First-principles data

According to PBE+U, Fe1 Nb1 O3 (Cmcm) has a conventional cell volume of 472.0 Å³ and a number of formula units Z of 8.
According to HISS, VW (Pm-3m) has a conventional cell volume (2 atoms) of 28.33 Å³ and a volume per atom of 14.16 Å³.
According to vdW-DF-cx, Ge3 Mo5 (P6<sub>3</sub>/mcm) has a conventional cell volume (16 atoms) of 240.8 Å³ and a volume per atom of 15.05 Å³.
At the r2SCAN level, Ag3 Na3 Sb2 (R-3m) shows a conventional cell volume (hexagonal axes) of 620.1 Å³, a number of atoms in the cell of 24 and a volume per atom of 25.84 Å³.
At the r²SCAN+D3(BJ) level, As1 Br1 Cd1 Hg1 (Pmma) shows a conventional cell volume of 490.2 Å³ and a number of atoms in the cell of 16.
At the MACE-MPA-0 (machine-learned potential) level, Zn2SnSe4 (I-4) shows a conventional cell volume of 375.1 Å³ and a number of formula units Z of 2.
At the PBEsol level, β-Cr<sub>2</sub>N shows a conventional cell volume of 84.05 Å³ and a number of formula units Z of 3.
According to PET-OMAD-S (machine-learned potential), TiPt2Al (Fm-3m) has a conventional cell volume of 239.0 Å³ and a number of formula units Z of 4.
According to MACE-MPA-0 (machine-learned potential), Al2 Ga1 In1 N4 (Cm) has a conventional cell volume of 194.7 Å³ and a number of formula units Z of 2.
At the PBE level, Ba1 Hf2 O5 (Cmmm) shows a conventional cell volume of 230.6 Å³, a number of atoms in the cell of 16 and a volume per atom of 14.41 Å³.
According to PBEsol, LaRh3B2 (P6/mmm) has a conventional cell volume (Z = 1) of 80.04 Å³.
At the r2SCAN level, Hf1 Ir8 Sc3 (R3m) shows a conventional cell volume (hexagonal axes, Z = 3) of 597.1 Å³ and a volume per atom of 16.59 Å³.
According to PBEsol, Cd2Be5S7 (R3m) has a conventional cell volume (hexagonal axes) of 707.5 Å³ and a number of atoms in the cell of 42.
At the r2SCAN level, H1 Rb1 (P6<sub>3</sub>/mmc) shows a conventional cell volume (4 atoms) of 132.0 Å³.
According to GFN1-xTB (tight binding), In5 N1 P4 (Imm2) has a conventional cell volume of 491.2 Å³ and a number of atoms in the cell of 20.
According to PBE, Ge2 Ni2 Pt5 Sc4 (Pbam) has a conventional cell volume (Z = 2) of 423.8 Å³.
At the r²SCAN+rVV10 level, CuF<sub>2</sub>·2H<sub>2</sub>O (C2/m) shows a conventional cell volume (18 atoms) of 144.9 Å³ and a volume per atom of 8.050 Å³.
According to PBEsol, Pb1 S1 Sn1 Te1 (Pmm2) has a conventional cell volume of 116.6 Å³, a number of formula units Z of 1 and a volume per atom of 29.15 Å³.
At the PET-MAD-S 1.6 (machine-learned potential) level, Br4 Cl1 In3 Na2 (C2/m) shows a conventional cell volume (20 atoms) of 626.8 Å³.
According to PBEsol, Mo4 Ta2 Ti5 W1 (I4/mmm) has a conventional cell volume (Z = 2) of 381.2 Å³.
At the PBEsol level, Hg5 Mg2 Te7 (R-3m) shows a conventional cell volume (hexagonal axes, Z = 3) of 1129 Å³.
At the HSE06 level, Cd3 Mg1 Se3 Te1 (Amm2) shows a conventional cell volume of 477.6 Å³, a number of atoms in the cell of 16 and a volume per atom of 29.85 Å³.
According to r²SCANh, As1 Bi1 Cs2 Li1 Na3 (Pm) has a conventional cell volume (Z = 1) of 284.9 Å³ and a volume per atom of 35.62 Å³.
At the HSE06 level, As1 Nb1 Se1 (Immm) shows a conventional cell volume of 222.9 Å³, a number of atoms in the cell of 12 and a volume per atom of 18.58 Å³.
At the PBEsol level, Ag1 B1 C4 P4 (P-43m) shows a conventional cell volume (10 atoms) of 267.1 Å³.
At the PBEsol level, Br7 Cs1 Lu2 (Cmmm) shows a conventional cell volume (Z = 2) of 674.3 Å³.
At the r²SCAN+U level, VO<sub>2</sub>(M1) (P2<sub>1</sub>/c) shows a conventional cell volume of 118.6 Å³ and a number of formula units Z of 4.
At the PBEsol level, Co1 Ge4 Hf2 Nb2 Ni1 (Cm) shows a conventional cell volume (Z = 2) of 308.1 Å³ and a volume per atom of 15.40 Å³.
According to r²SCAN+rVV10, Al1 Cu3 P2 (R-3m) has a conventional cell volume (hexagonal axes) of 260.3 Å³, a number of atoms in the cell of 18 and a volume per atom of 14.46 Å³.
According to r²SCAN+rVV10, Sb5 Ti1 Y4 (Pmmn) has a conventional cell volume of 2238 Å³ and a number of atoms in the cell of 80.
According to CAM-B3LYP, Mg1 Pb2 S3 (P3m1) has a conventional cell volume (12 atoms) of 373.2 Å³ and a volume per atom of 31.10 Å³.
At the PBE+rVV10L level, Cd2WMoO8 (P2) shows a conventional cell volume of 153.7 Å³ and a number of formula units Z of 1.